PBE predicts that CuBS2 (I-42d) has a unit cell volume (Z = 4) of 229.8 Å³.
r²SCAN predicts that TlGaSe$_2$ (I-4m2) has a unit cell volume of 210.8 Å³ and a number of atoms in the cell of 8.
MACE-MPA-0 (machine-learned potential) gives YZnNi$_4$ (Cmmm) a unit cell volume of 169.7 Å³, a number of formula units Z of 2 and a volume per atom of 14.14 Å³.
r²SCAN gives KVTcO$_5$ (C2/c) a unit cell volume of 436.8 Å³ and a number of formula units Z of 4.